Simulation summary

r²SCAN+rVV10 run on NiTeSe (P3m1) finished: optical absorption per unit volume of a small spherical particle in water between 400 and 700 nm = 20 μm²/μm³, optical absorption per unit volume of a small spherical particle in water between 700 and 1350 nm = 4.0 μm²/μm³
r2SCAN run on TiNbMoPd (P4mm, no. 99) finished: optical absorption per unit volume of a small spherical particle in water between 400 and 700 nm = 10 μm²/μm³, optical absorption per unit volume of a small spherical particle in water between 700 and 1350 nm = 3.7 μm²/μm³
r2SCAN run on Co4PdPt4 (I4/mmm) finished: optical absorption per unit volume of a small spherical particle in water between 400 and 700 nm = 13 μm²/μm³, optical absorption per unit volume of a small spherical particle in water between 700 and 1350 nm = 2.6 μm²/μm³
r2SCAN run on TaW7 (P4/mmm, no. 123) finished: optical absorption per unit volume of a small spherical particle in water between 400 and 700 nm = 11 μm²/μm³, optical absorption per unit volume of a small spherical particle in water between 700 and 1350 nm = 4.6 μm²/μm³
r2SCAN run on BiPdPtO6 (P-31c) finished: optical absorption per unit volume of a small spherical particle in water between 400 and 700 nm = 10 μm²/μm³, optical absorption per unit volume of a small spherical particle in water between 700 and 1350 nm = 9.3 μm²/μm³
r2SCAN run on Ca2Pt4Zn3Al (P-4m2, no. 115) finished: optical absorption per unit volume of a small spherical particle in water between 400 and 700 nm = 23 μm²/μm³, optical absorption per unit volume of a small spherical particle in water between 700 and 1350 nm = 4.4 μm²/μm³
r2SCAN run on Au5In3 (Cmcm, no. 63) finished: optical absorption per unit volume of a small spherical particle in water between 400 and 700 nm = 11 μm²/μm³, optical absorption per unit volume of a small spherical particle in water between 700 and 1350 nm = 2.1 μm²/μm³
r2SCAN run on Y3Ru2Zn3 (Cmcm, no. 63) finished: optical absorption per unit volume of a small spherical particle in water between 400 and 700 nm = 16 μm²/μm³, optical absorption per unit volume of a small spherical particle in water between 700 and 1350 nm = 4.9 μm²/μm³
r2SCAN run on Sc2Hf2Rh3 (R-3m) finished: optical absorption per unit volume of a small spherical particle in water between 400 and 700 nm = 17 μm²/μm³, optical absorption per unit volume of a small spherical particle in water between 700 and 1350 nm = 5.1 μm²/μm³
r2SCAN run on RhPd3 (Pm-3m, no. 221) finished: optical absorption per unit volume of a small spherical particle in water between 400 and 700 nm = 12 μm²/μm³, optical absorption per unit volume of a small spherical particle in water between 700 and 1350 nm = 2.7 μm²/μm³
r2SCAN run on Ag2MgTeS4 (Imma) finished: optical absorption per unit volume of a small spherical particle in water between 400 and 700 nm = 13 μm²/μm³, optical absorption per unit volume of a small spherical particle in water between 700 and 1350 nm = 2.8 μm²/μm³
r2SCAN run on Ni3Pt4Al (I4/mmm, no. 139) finished: optical absorption per unit volume of a small spherical particle in water between 400 and 700 nm = 14 μm²/μm³, optical absorption per unit volume of a small spherical particle in water between 700 and 1350 nm = 3.8 μm²/μm³
r²SCAN+rVV10 run on Ba4Pd (I4/mmm, no. 139) finished: optical absorption per unit volume of a small spherical particle in water between 400 and 700 nm = 42 μm²/μm³, optical absorption per unit volume of a small spherical particle in water between 700 and 1350 nm = 9.0 μm²/μm³
r2SCAN run on BaSrCuSi3 (Fmmm) finished: optical absorption per unit volume of a small spherical particle in water between 400 and 700 nm = 10 μm²/μm³, optical absorption per unit volume of a small spherical particle in water between 700 and 1350 nm = 5.7 μm²/μm³
r2SCAN run on Pd8Bi2Se (Immm, no. 71) finished: optical absorption per unit volume of a small spherical particle in water between 400 and 700 nm = 19 μm²/μm³, optical absorption per unit volume of a small spherical particle in water between 700 and 1350 nm = 5.3 μm²/μm³
r²SCAN+U run on Ba4TiNb3O12 (Im-3m, no. 229) finished: optical absorption per unit volume of a small spherical particle in water between 400 and 700 nm = 2.9 μm²/μm³, optical absorption per unit volume of a small spherical particle in water between 700 and 1350 nm = 43 μm²/μm³
r2SCAN run on TiVC (I-42d, no. 122) finished: optical absorption per unit volume of a small spherical particle in water between 400 and 700 nm = 14 μm²/μm³, optical absorption per unit volume of a small spherical particle in water between 700 and 1350 nm = 5.2 μm²/μm³
r2SCAN run on ScRh3Ge2 (P63/mmc, no. 194) finished: optical absorption per unit volume of a small spherical particle in water between 400 and 700 nm = 14 μm²/μm³, optical absorption per unit volume of a small spherical particle in water between 700 and 1350 nm = 5.9 μm²/μm³
r2SCAN run on Sr2PdZn3Sn4 (P-4m2) finished: optical absorption per unit volume of a small spherical particle in water between 400 and 700 nm = 16 μm²/μm³, optical absorption per unit volume of a small spherical particle in water between 700 and 1350 nm = 7.1 μm²/μm³
r2SCAN run on Pd7SnSe2 (I4/mmm, no. 139) finished: optical absorption per unit volume of a small spherical particle in water between 400 and 700 nm = 22 μm²/μm³, optical absorption per unit volume of a small spherical particle in water between 700 and 1350 nm = 5.4 μm²/μm³
r2SCAN run on FeCo4Zn (Cmmm, no. 65) finished: optical absorption per unit volume of a small spherical particle in water between 400 and 700 nm = 15 μm²/μm³, optical absorption per unit volume of a small spherical particle in water between 700 and 1350 nm = 5.1 μm²/μm³
r2SCAN run on Ta2Nb3B6 (Cmmm) finished: optical absorption per unit volume of a small spherical particle in water between 400 and 700 nm = 14 μm²/μm³, optical absorption per unit volume of a small spherical particle in water between 700 and 1350 nm = 5.2 μm²/μm³
r2SCAN run on SrSc4Pd5 (P4/mmm) finished: optical absorption per unit volume of a small spherical particle in water between 400 and 700 nm = 32 μm²/μm³, optical absorption per unit volume of a small spherical particle in water between 700 and 1350 nm = 5.3 μm²/μm³
r2SCAN run on La2Pd5Cu2In (P4/mbm, no. 127) finished: optical absorption per unit volume of a small spherical particle in water between 400 and 700 nm = 15 μm²/μm³, optical absorption per unit volume of a small spherical particle in water between 700 and 1350 nm = 5.0 μm²/μm³
r2SCAN run on HoIrSn (P-62m, no. 189) finished: optical absorption per unit volume of a small spherical particle in water between 400 and 700 nm = 11 μm²/μm³, optical absorption per unit volume of a small spherical particle in water between 700 and 1350 nm = 7.0 μm²/μm³
r2SCAN run on Mg4In7Al (P-3m1) finished: optical absorption per unit volume of a small spherical particle in water between 400 and 700 nm = 4.8 μm²/μm³, optical absorption per unit volume of a small spherical particle in water between 700 and 1350 nm = 1.6 μm²/μm³
r2SCAN run on ScPdIn2 (Cmcm) finished: optical absorption per unit volume of a small spherical particle in water between 400 and 700 nm = 16 μm²/μm³, optical absorption per unit volume of a small spherical particle in water between 700 and 1350 nm = 5.4 μm²/μm³
r2SCAN run on LaFe2Ga2C (P4/mmm, no. 123) finished: optical absorption per unit volume of a small spherical particle in water between 400 and 700 nm = 15 μm²/μm³, optical absorption per unit volume of a small spherical particle in water between 700 and 1350 nm = 4.4 μm²/μm³
r2SCAN run on Ba2Al3Si (Pmm2, no. 25) finished: optical absorption per unit volume of a small spherical particle in water between 400 and 700 nm = 12 μm²/μm³, optical absorption per unit volume of a small spherical particle in water between 700 and 1350 nm = 5.7 μm²/μm³
r²SCAN+rVV10 run on TiTa2S6 (C2/m, no. 12) finished: optical absorption per unit volume of a small spherical particle in water between 400 and 700 nm = 21 μm²/μm³, optical absorption per unit volume of a small spherical particle in water between 700 and 1350 nm = 8.1 μm²/μm³
r2SCAN run on La3Pt2B2N3 (I4/mmm) finished: optical absorption per unit volume of a small spherical particle in water between 400 and 700 nm = 15 μm²/μm³, optical absorption per unit volume of a small spherical particle in water between 700 and 1350 nm = 15 μm²/μm³
r2SCAN run on La2Pt3InSn4 (P-4m2, no. 115) finished: optical absorption per unit volume of a small spherical particle in water between 400 and 700 nm = 15 μm²/μm³, optical absorption per unit volume of a small spherical particle in water between 700 and 1350 nm = 6.9 μm²/μm³